DFT results

Formula, Space group, Case, Functional, Remark, Result
Sr2Ru2CP2, #12, -, PBEsol+DMFT, -, Sommerfeld coefficient γ 10.486 mJ/(mol K²)
amorphous Hf14.3Zr14.3Ba7.1O64.3, -, -, r²SCAN+rVV10, a learned potential made the glass, lattice vibrational entropy at 300 K 2.62 k_B per atom; energy of zero-point motion 63.2 meV atom⁻¹
ZrNiSi, #139, "(001) facet, 12.9-Å-thick slab", PBEsol+DMFT, -, Sommerfeld coefficient γ 2.283 mJ/(mol K²)
Ba2MgAu3Sb4, #115, -, r²SCAN+rVV10, -, E above hull 53 meV atom⁻¹; E_coh per atom 3.61 eV/atom; total DOS at the Fermi energy 0.13 per eV per atom; γ_band 3.1 mJ/(mol K²); calculated density 8.49 g/cm³; ΔEf with SOC -0.723 eV/atom
ordered PbGe0.5Sn0.5, #115, -, GGA-PBEsol, -, lowest ω_opt(Γ) (< 0 if imaginary) 20.50 cm⁻¹; direction-averaged CLTE at 300 K 4.064 ×10⁻⁶ K⁻¹; heat-capacity-weighted average of the mode Grüneisen parameters at 300 K 0.396; Cp(300 K) 48.94 J/(mol K); entropy at 298.15 K 99.00 J/(mol K)
Lu2NiIrAl4, #38, "(010) biaxial strain, ε = -1.5%", PBEsol+DMFT, -, Sommerfeld coefficient γ 11.568 mJ/(mol K²)
AgAl alloyed with In at 2 of 10 Al positions, -, -, r²SCAN, -, volume change relative to the constituent elements -1.22 %; enthalpy of formation from the elements 0.0183 eV/atom; energy above the convex hull of competing phases 0.050 eV/atom
FeTaSiB glass (atomic ratio Fe:Ta:Si:B = 67:5:12:16), -, -, r²SCAN, a learned potential made the glass, lattice vibrational entropy at 300 K 3.04 k_B per atom; energy of zero-point motion 48.5 meV atom⁻¹